First-principles data

Formula & Symmetry & Theory & Result \\
\hline
Sr2Au & Pnma & r²SCAN & E_hull 38 meV per atom; cohesion energy 2.89 eV atom⁻¹; total density of states (TDOS) at EF 0.80 per eV per atom; γ_band 5.67 mJ/(mol K²); density 5.91 g/cm3; spin-orbit-corrected formation energy per atom -0.561 eV atom⁻¹ \\
NiIn2SnTe & P4/mmm, #123 & r2SCAN+rVV10 & E_hull 139 meV per atom; cohesion energy 3.40 eV atom⁻¹; total density of states (TDOS) at EF 0.22 per eV per atom; γ_band 2.60 mJ/(mol K²); density 7.20 g/cm3; spin-orbit-corrected formation energy per atom -0.165 eV atom⁻¹ \\
MnIrPtAl & I-4m2 & r²SCAN & E_hull 72 meV per atom; cohesion energy 5.73 eV atom⁻¹; total density of states (TDOS) at EF 0.20 per eV per atom; γ_band 1.84 mJ/(mol K²); density 13.8 g/cm3; spin-orbit-corrected formation energy per atom -0.806 eV atom⁻¹ \\
Sr2Cu4ZnGe3 & P-4m2, #115 & r²SCAN & E_hull 61 meV per atom; cohesion energy 3.57 eV atom⁻¹; total density of states (TDOS) at EF 0.44 per eV per atom; γ_band 10.3 mJ/(mol K²); density 6.47 g/cm3 \\
Ti4ZnGaC2 & P-6m2, #187 & r²SCAN & E_hull 39 meV per atom; cohesion energy 5.52 eV atom⁻¹; total density of states (TDOS) at EF 0.45 per eV per atom; γ_band 8.56 mJ/(mol K²); density 5.33 g/cm3 \\
Ti6Ge5 & Ibam, #72 & r²SCAN & E_hull 15 meV per atom; cohesion energy 5.03 eV atom⁻¹; total density of states (TDOS) at EF 0.85 per eV per atom; γ_band 22.1 mJ/(mol K²); density 6.19 g/cm3 \\
Zr6FeGe2 & P-62m, #189 & r²SCAN & E_hull 68 meV per atom; cohesion energy 5.68 eV atom⁻¹; total density of states (TDOS) at EF 0.81 per eV per atom; γ_band 17.28 mJ/(mol K²); density 6.93 g/cm3 \\
La2RhTe & R-3m & r2SCAN+rVV10 & E_hull 58 meV per atom; cohesion energy 5.45 eV atom⁻¹; total density of states (TDOS) at EF 0.63 per eV per atom; γ_band 5.96 mJ/(mol K²); density 7.07 g/cm3; spin-orbit-corrected formation energy per atom -1.248 eV atom⁻¹ \\
LaNi4Zn & F-43m, #216 & r²SCAN & E_hull 71 meV per atom; cohesion energy 4.23 eV atom⁻¹; total density of states (TDOS) at EF 0.46 per eV per atom; γ_band 6.48 mJ/(mol K²); density 8.50 g/cm3 \\
KBa2TeO6 & P21/c & r²SCAN & E_hull 55 meV per atom; cohesion energy 4.50 eV atom⁻¹; total density of states (TDOS) at EF 0.30 per eV per atom; γ_band 7.1 mJ/(mol K²); density 5.29 g/cm3; spin-orbit-corrected formation energy per atom -2.066 eV atom⁻¹ \\
Sr2NiReO6 & I4/m, #87 & r2SCAN+U & E_hull 8 meV per atom; total density of states (TDOS) at EF 0.40 per eV per atom; γ_band 9.3 mJ/(mol K²); density 7.03 g/cm3; spin-orbit-corrected formation energy per atom -2.413 eV atom⁻¹ \\
Rh4IrZn & Pmmm, #47 & r²SCAN & E_hull 65 meV per atom; cohesion energy 5.15 eV atom⁻¹; total density of states (TDOS) at EF 1.21 per eV per atom; γ_band 17.16 mJ/(mol K²); density 13.47 g/cm3; spin-orbit-corrected formation energy per atom -0.099 eV atom⁻¹ \\